Calculated properties

the calcium manganese titanium oxide Ca8Mn5Ti3O23 (space group Pmm2, no. 25) was studied in r2SCAN+U, where its energy above the convex hull equals 83 meV atom⁻¹, its density of states at the Fermi energy equals 0.04 per eV per atom, its unrenormalised electronic heat capacity coefficient equals 3.1 mJ/(mol K²) and its crystal density equals 4.17 g/cm3.
Sr2MgPd4Sn3 (space group P-4m2) was studied in r2SCAN, where its energy above the convex hull equals 17 meV atom⁻¹, its atomization energy per atom equals 3.89 eV atom⁻¹, its density of states at the Fermi energy equals 0.52 per eV per atom, its unrenormalised electronic heat capacity coefficient equals 12.1 mJ/(mol K²), its crystal density equals 7.09 g/cm3 and its E_form (SOC) equals -0.739 eV atom⁻¹.